Simulation summary

At the PET-OMAD-S (machine-learned potential) level, Ga₂CaSe₂Te₂ [#66] shows a volume of the unit cell (28 atoms) of 768.0 Å³.

At the PBE level, CdS [#152] shows a volume of the unit cell of 139.3 Å³ and a number of atoms in the cell of 6.

According to PET-OMat-S (machine-learned potential), SnCd₂GeAs₄ [#82] has a volume of the unit cell of 447.7 Å³, a number of formula units Z of 2 and a volume per atom of 27.98 Å³.

At the PET-OMAD-S (machine-learned potential) level, In₃AlPAs₃ [#6] shows a volume of the unit cell of 208.4 Å³ and a number of formula units Z of 1.

According to LDA, Zr₃N₄ [#220] has a volume of the unit cell (28 atoms) of 420.7 Å³.

At the PBEsol level, Ir₃Cu [#221] shows a volume of the unit cell (Z = 1) of 54.41 Å³ and a volume per atom of 13.60 Å³.

According to BEEF-vdW, LiSbTe₂ [#99] has a volume of the unit cell (4 atoms) of 122.5 Å³ and a volume per atom of 30.63 Å³.

At the r2SCAN level, Zn4B6O13 [I-43m] shows a volume of the unit cell of 415.4 Å³ and a number of formula units Z of 2.

At the r2SCANh level, Zn3As2 [Cmcm] shows a volume of the unit cell of 400.2 Å³, a number of atoms in the cell of 20 and a volume per atom of 20.01 Å³.

At the r2SCAN level, Au2InAl2Sn [P-4m2] shows a volume of the unit cell of 126.0 Å³ and a number of atoms in the cell of 6.

At the r2SCAN+SOC level, Pb₂MgSe₃ [#164] shows a volume of the unit cell of 316.1 Å³, a number of atoms in the cell of 12 and a volume per atom of 26.34 Å³.

At the TM level, WLiRbO₄ [#173] shows a volume of the unit cell of 248.1 Å³, a number of atoms in the cell of 14 and a volume per atom of 17.72 Å³.

At the PBEsol level, Sr2TiNbO6 [P4/mmm] shows a volume of the unit cell of 123.8 Å³ and a number of formula units Z of 1.

According to optB88-vdW, Pb₂BaF₆ [#71] has a volume of the unit cell (18 atoms) of 334.5 Å³.

According to GAM, trigonal BaSi₂ [#164] (remark: doubtful) has a volume of the unit cell of 73.48 Å³ and a number of formula units Z of 1.

According to PBEsol, Cr12GaSn2 [I4/m] has a volume of the unit cell (30 atoms) of 372.0 Å³.